Calculated properties

formula; space group; system; theory; remark; result
ScZrC; C2/m, no. 12; -; DFT-r2SCAN; -; "quadrupole coupling size (Zr) 6.56 MHz; highest NQR line (Zr) 1.77 MHz"
SrSnOTe; Pnma, no. 62; -; HSE06+SOC; -; "undoped conductivity over relaxation time (a, 900 K) 0.0012 ×10¹⁸ per Ω m s; undoped conductivity over relaxation time (b, 900 K) 0.0022 ×10¹⁸ per Ω m s; undoped conductivity over relaxation time (c, 900 K) 0.00028 ×10¹⁸ per Ω m s"
InV3O8; P1, no. 1; -; HSE06, on the structure from r2SCAN+U, of the electrons alone, at long wavelengths; -; "birefringence 0.186; refractive index 2.227"
Ga2Te3; I41md, no. 109; biaxial ε∥ = +0.75%, (001) plane; DFT-r2SCAN; -; computed smallest direct gap 1.472 eV
TiRuC; P-62m, no. 189; -; DFT-r2SCAN; -; "mean Bader basin volume (Ti) 8.5 Å³; mean Bader basin volume (Ru) 14.1 Å³; mean Bader basin volume (C) 10.4 Å³"
junction between GaSb0.3125As0.6875 and AlAs on a (001) AlAs0.875Sb0.125 substrate; -; -; HSE06+SOC; -; "electron barrier from the first layer into the second 0.0927 eV; hole barrier from the first layer into the second 0.944 eV; computed first layer's gap 0.862 eV; computed second layer's gap 1.90 eV"
Rb3NaAu2P2; Pm, no. 6; -; DFT-HSE06; -; volume 30 Å³ per atom
MgNpRuO6; Pmmn; -; DFT-r2SCAN; the magnetic order is undecided; net magnetic moment 0.1 μB per atom
Co3Cu3Sn2; Pm; -; PBEsol+DMFT; -; "largest lasting moment of a d shell in the paramagnet 0.332 μB; largest instantaneous moment of a d shell 1.411 μB; mass enhancement of the quasiparticles 1.561"
MgCoB4; P6/mmm, no. 191; -; DFT-r2SCAN; -; "density 4.14 g/cm³; energy above competing phases 182 meV/atom; cohesive energy 5.26 eV/atom; states at Fermi level 0.32 per eV per atom"
Mg2AgGe2; P4/mbm, no. 127; -; DFT-r2SCAN; -; "elastic constant (C11) 96.7 GPa; elastic constant (C12) 73.1 GPa; elastic constant (C13) 38.2 GPa; elastic constant (C33) 114 GPa; elastic constant (C44) 17.5 GPa; elastic constant (C66) 36.3 GPa"
ordered TlI0.8Br0.2; Immm, no. 71; -; r2SCAN+rVV10; -; "nearest neighbours (Tl–Br) 3.30 Å; nearest neighbours (Tl–I) 3.45 Å"